DFT results

Calculations on Hg3BrF (Imm2) with r²SCAN+rVV10 yield an EFG Vzz (Br) of -10.2 ×10²¹ V/m², an EFG asymmetry parameter η at the Br site of 0.19, an abs(CQ) for Br of 76.5 MHz, a highest-frequency Br NQR line of 38.5 MHz, an EFG Vzz (F) of -3.88 ×10²¹ V/m² and an EFG asymmetry parameter η at the F site of 0.88.
With r²SCAN, we obtain for Mg6IrIn2 (Immm) an EFG Vzz (In) of -8.05 ×10²¹ V/m², an EFG asymmetry parameter η at the In site of 0.67, an abs(CQ) for In of 150 MHz and a highest-frequency In NQR line of 24.1 MHz.
With r²SCAN, we obtain for Re3Gd2Si5 (P4/mnc) an EFG Vzz (Gd) of 12.7 ×10²¹ V/m², an EFG asymmetry parameter η at the Gd site of 0.25, an abs(CQ) for Gd of 390 MHz and a highest-frequency Gd NQR line of 197 MHz.
With r²SCAN, we obtain for NiTa2As (Amm2) an EFG Vzz (Ni) of -2.32 ×10²¹ V/m², an EFG asymmetry parameter η at the Ni site of 0.74, an abs(CQ) for Ni of 9.08 MHz, a highest-frequency Ni NQR line of 4.94 MHz, an EFG Vzz (As) of 3.55 ×10²¹ V/m² and an EFG asymmetry parameter η at the As site of 0.66.
With r²SCAN, we obtain for Al2AgIr2FeTi2 (P-4m2) an EFG Vzz (Ag) of 1.54 ×10²¹ V/m², an EFG asymmetry parameter η at the Ag site of 0.00, an EFG Vzz (Al) of -0.39 ×10²¹ V/m², an EFG asymmetry parameter η at the Al site of 0.36, an abs(CQ) for Al of 1.37 MHz and a highest-frequency Al NQR line of 0.402 MHz.
Calculations on ZnCu2Zr (P63/mmc) with r²SCAN yield an EFG Vzz (Zr) of -3.24 ×10²¹ V/m², an EFG asymmetry parameter η at the Zr site of 0.00, an abs(CQ) for Zr of 13.8 MHz, a highest-frequency Zr NQR line of 4.14 MHz, an EFG Vzz (Cu) of 0.61 ×10²¹ V/m² and an EFG asymmetry parameter η at the Cu site of 0.00.
With r²SCAN, we obtain for barium cadmium tantalate (P-3m1) an EFG Vzz (Cd) of -2.35 ×10²¹ V/m², an EFG asymmetry parameter η at the Cd site of 0.00, an EFG Vzz (Ta) of 4.25 ×10²¹ V/m², an EFG asymmetry parameter η at the Ta site of 0.00, an abs(CQ) for Ta of 326 MHz and a highest-frequency Ta NQR line of 69.8 MHz.
With r²SCAN, we obtain for Na2TbWO4(PO4) (Ibca) an EFG Vzz (Na) of -1.61 ×10²¹ V/m², an EFG asymmetry parameter η at the Na site of 0.45, an abs(CQ) for Na of 4.06 MHz, a highest-frequency Na NQR line of 2.10 MHz, an EFG Vzz (W) of -12.2 ×10²¹ V/m² and an EFG asymmetry parameter η at the W site of 0.60.
With r²SCAN+rVV10, we obtain for C14H8BrFe2NO6S2 (P-1) an EFG Vzz (N) of -11.0 ×10²¹ V/m², an EFG asymmetry parameter η at the N site of 0.03, an abs(CQ) for N of 5.46 MHz, a highest-frequency N NQR line of 4.13 MHz, an EFG Vzz (Br) of 73.6 ×10²¹ V/m² and an EFG asymmetry parameter η at the Br site of 0.10.
With r²SCAN+rVV10, we obtain for LiRb5O2Se (P4/mmm) an EFG Vzz (Li) of -0.85 ×10²¹ V/m², an EFG asymmetry parameter η at the Li site of 0.00, an abs(CQ) for Li of 0.821 MHz, a highest-frequency Li NQR line of 0.411 MHz, an EFG Vzz (O) of -0.39 ×10²¹ V/m² and an EFG asymmetry parameter η at the O site of 0.00.
Calculations on CmSiO4 (I41/amd) with r²SCAN yield an EFG Vzz (Si) of -1.90 ×10²¹ V/m², an EFG asymmetry parameter η at the Si site of 0.00, an EFG Vzz (O) of -4.38 ×10²¹ V/m², an EFG asymmetry parameter η at the O site of 0.13, an abs(CQ) for O of 2.71 MHz and a highest-frequency O NQR line of 0.811 MHz.
With r²SCAN, we obtain for CuPt6Nb (P4/mmm) an EFG Vzz (Nb) of -0.55 ×10²¹ V/m², an EFG asymmetry parameter η at the Nb site of 0.00, an abs(CQ) for Nb of 4.25 MHz, a highest-frequency Nb NQR line of 0.708 MHz, an EFG Vzz (Cu) of 2.03 ×10²¹ V/m² and an EFG asymmetry parameter η at the Cu site of 0.00.